Au3Ti4N2 (P6_3/mmc); r2SCAN; cell volume: 249.7 Å³; number of atoms in the cell: 18; volume per atom: 13.87 Å³
lead metastannate (Cmcm); HISS; unit cell volume (Z = 4): 278.1 Å³
SnMg3 (Pm-3m); MS2; unit cell volume: 88.34 Å³; number of atoms in the cell: 4
Ba3ZrTi2O9 (Cmm2); rVV10; unit cell volume (30 atoms): 420.2 Å³; volume per atom: 14.01 Å³
Nb5Al3 (I4/mcm); r2SCAN+rVV10; unit cell volume (Z = 4): 547.2 Å³; volume per atom: 17.10 Å³
In2Ge2Ga2TeSe5 (Amm2); r2SCAN; unit cell volume (24 atoms): 575.7 Å³
InY3N2 (P6_3/mmc); PET-OMat-S (machine-learned potential); cell volume V: 228.5 Å³; number of formula units Z: 2
alpha-ThC2 (C2/c); PBE; unit cell volume: 187.4 Å³; number of atoms in the cell: 12; volume per atom: 15.62 Å³
VBe15O16 (P1); r2SCAN; unit-cell volume: 230.4 Å³; number of formula units Z: 1; volume per atom: 7.200 Å³
V2TiC (Cmcm); r2SCAN; unit cell volume (Z = 4): 183.2 Å³
Sb2Te5 (C2/m); SCAN+rVV10; conventional cell volume (Z = 2): 496.4 Å³
Ca4Ta6O19 (I23); HSE06; volume of the conventional unit cell: 796.9 Å³; number of atoms in the cell: 58; volume per atom: 13.74 Å³
Ru4Rh2CoNiAl8 (Cmmm); PET-OMat-S (machine-learned potential); cell volume (32 atoms): 421.7 Å³; volume per atom: 13.18 Å³
FeZn2O3 (Cmc2_1); r2SCAN+U; unit-cell volume (24 atoms): 288.5 Å³
Sn2Ca3O7 (I4/mmm); PBEsol; unit cell volume: 320.3 Å³; number of formula units Z: 2
In3Gd (Pm-3m); optB88-vdW; cell volume: 101.3 Å³; number of atoms in the cell: 4; volume per atom: 25.33 Å³